Q: What does r2SCAN+rVV10 give for Ag2TcCl6 (R-3, no. 148)?
A: The energy above hull is 0.0 meV/atom, the cohesive energy is 3.22 eV/atom and the density is 4.33 g/cm³.

Q: What does r2SCAN+U+rVV10 give for AgVI3 (R-3, no. 148)?
A: The energy above hull is 24 meV/atom, the density is 5.61 g/cm³ and the formation energy with spin-orbit coupling is -0.531 eV/atom.

Task: estimate the r2SCAN+rVV10 result for K5AgO2Te (P4/mmm).
Answer: energy above hull 3 meV/atom, cohesive energy 2.93 eV/atom, density 2.92 g/cm³ and formation energy with spin-orbit coupling -1.154 eV/atom

Q: What does r2SCAN+rVV10 give for C9H11N3O3S2 (P-1, no. 2)?
A: The energy above hull is 263 meV/atom, the cohesive energy is 4.64 eV/atom and the density is 1.69 g/cm³.

Q: What does r2SCAN+U give for RbLiCoO3 (Cmcm, no. 63)?
A: The energy above hull is 100 meV/atom and the density is 4.43 g/cm³.

Q: What does r2SCAN+U give for In2CrWO8 (Cmmm, no. 65)?
A: The energy above hull is 73 meV/atom and the density is 7.02 g/cm³.

Task: estimate the r2SCAN+rVV10 result for C12H9ClN2O2Ru (P-1).
Answer: energy above hull 224 meV/atom, cohesive energy 5.27 eV/atom and density 1.96 g/cm³

Q: What does r2SCAN+rVV10 give for K2DySbTe4 (P2/m, no. 10) (remark: 4f levels left out)?
A: The energy above hull is 3 meV/atom, the density is 5.18 g/cm³ and the formation energy with spin-orbit coupling is -1.117 eV/atom.

Q: What does r2SCAN meta-GGA give for Rb2La2CeO6 (C2/m, no. 12)?
A: The energy above hull is 40 meV/atom, the cohesive energy is 5.79 eV/atom and the density is 4.92 g/cm³.

Q: What does r2SCAN meta-GGA give for MgMo2O7 (P2_1/c, no. 14)?
A: The energy above hull is 6 meV/atom, the cohesive energy is 5.60 eV/atom and the density is 3.44 g/cm³.

Q: What does r2SCAN+rVV10 give for CaSc2Se4 (P2/m, no. 10)?
A: The energy above hull is 13 meV/atom, the cohesive energy is 5.13 eV/atom and the density is 4.22 g/cm³.

Task: estimate the r2SCAN meta-GGA result for SrY2F8 (P4/mmm, no. 123).
Answer: energy above hull 91 meV/atom, cohesive energy 5.89 eV/atom and density 4.09 g/cm³

Task: estimate the r2SCAN meta-GGA result for Sr2UVS6 (P-1, no. 2).
Answer: energy above hull 43 meV/atom, cohesive energy 4.97 eV/atom, density 4.63 g/cm³ and formation energy with spin-orbit coupling -1.831 eV/atom

Q: What does r2SCAN meta-GGA give for SrWON2 (Pmc2_1, no. 26)?
A: The energy above hull is 30 meV/atom, the cohesive energy is 6.01 eV/atom, the density is 8.08 g/cm³ and the formation energy with spin-orbit coupling is -1.563 eV/atom.

Task: estimate the r2SCAN+rVV10 result for KTl2TbCl6 (P2_1/c, no. 14) (remark: 4f levels left out).
Answer: energy above hull 31 meV/atom, density 4.47 g/cm³ and formation energy with spin-orbit coupling -2.019 eV/atom

Task: estimate the r2SCAN meta-GGA result for Cs2ThW3O12 (R-3m, no. 166).
Answer: energy above hull 60 meV/atom, cohesive energy 6.27 eV/atom, density 6.79 g/cm³ and formation energy with spin-orbit coupling -2.632 eV/atom

Task: estimate the r2SCAN+rVV10 result for SbClF10 (Pbcm, no. 57).
Answer: energy above hull 0.0 meV/atom, cohesive energy 2.68 eV/atom, density 3.37 g/cm³ and formation energy with spin-orbit coupling -1.594 eV/atom

Q: What does r2SCAN meta-GGA give for BaSr2CuF8 (P-1, no. 2)?
A: The energy above hull is 76 meV/atom, the cohesive energy is 4.95 eV/atom and the density is 4.48 g/cm³.

Q: What does r2SCAN meta-GGA give for CmSi3N5 (P2_12_12_1, no. 19)?
A: The energy above hull is 14 meV/atom, the cohesive energy is 6.03 eV/atom, the density is 6.41 g/cm³, the net moment is 0.00 μB per formula unit and the formation energy with spin-orbit coupling is -1.388 eV/atom.

Task: estimate the r2SCAN+rVV10 result for C11H10CrO3 (P21/m).
Answer: energy above hull 266 meV/atom, cohesive energy 5.09 eV/atom and density 1.63 g/cm³

Task: estimate the r2SCAN+rVV10 result for Tl4Y3PuTe8 (R-3m, no. 166).
Answer: energy above hull 0.0 meV/atom, cohesive energy 4.08 eV/atom, density 7.08 g/cm³ and formation energy with spin-orbit coupling -1.150 eV/atom

Q: What does r2SCAN+rVV10 give for Ag3Bi3TiSe8 (R-3m)?
A: The energy above hull is 38 meV/atom, the cohesive energy is 3.40 eV/atom, the density is 7.18 g/cm³ and the formation energy with spin-orbit coupling is -0.438 eV/atom.

Q: What does r2SCAN+rVV10 give for KNa2AlP2 (Ibam, no. 72)?
A: The energy above hull is 67 meV/atom, the cohesive energy is 2.94 eV/atom and the density is 1.94 g/cm³.

Q: What does r2SCAN meta-GGA give for NaAtO2F2 (Cmcm, no. 63)?
A: The energy above hull is 0.0 meV/atom, the density is 5.38 g/cm³ and the formation energy with spin-orbit coupling is -1.445 eV/atom.

Q: What does r2SCAN meta-GGA give for FePSe (P2_1/c, no. 14)?
A: The energy above hull is 3 meV/atom, the cohesive energy is 3.91 eV/atom and the density is 6.31 g/cm³.
When it is measured, the density is 6.2 g/cm³ (arsenopyrite type, 298 K, X-ray density).

Task: estimate the r2SCAN+rVV10 result for RbAgPaTe3 (Cmcm, no. 63).
Answer: energy above hull 0.0 meV/atom, cohesive energy 4.06 eV/atom, density 6.52 g/cm³ and formation energy with spin-orbit coupling -0.989 eV/atom

Task: estimate the r2SCAN+rVV10 result for RbMgAsI6 (P312, no. 149).
Answer: energy above hull 56 meV/atom, cohesive energy 2.44 eV/atom, density 4.14 g/cm³ and formation energy with spin-orbit coupling -0.821 eV/atom

Task: estimate the r2SCAN+rVV10 result for C8H12I2Se (C2/c).
Answer: energy above hull 106 meV/atom, cohesive energy 4.21 eV/atom, density 2.78 g/cm³ and formation energy with spin-orbit coupling -0.062 eV/atom

Task: estimate the r2SCAN meta-GGA result for RbNaPtF6 (P312, no. 149).
Answer: energy above hull 26 meV/atom, cohesive energy 3.74 eV/atom, density 4.19 g/cm³ and formation energy with spin-orbit coupling -2.339 eV/atom

Task: estimate the r2SCAN meta-GGA result for K2SnP2O7 (P2_1/c, no. 14).
Answer: energy above hull 0.0 meV/atom, cohesive energy 4.95 eV/atom, density 3.20 g/cm³ and formation energy with spin-orbit coupling -2.309 eV/atom

Task: estimate the r2SCAN meta-GGA result for CaZn3(CO3)4 (R32).
Answer: energy above hull 16 meV/atom, cohesive energy 5.33 eV/atom and density 3.86 g/cm³

Task: estimate the r2SCAN+rVV10 result for Cs2PaUSe6 (Fm-3m, no. 225).
Answer: energy above hull 1 meV/atom, cohesive energy 4.62 eV/atom, density 6.12 g/cm³ and formation energy with spin-orbit coupling -1.571 eV/atom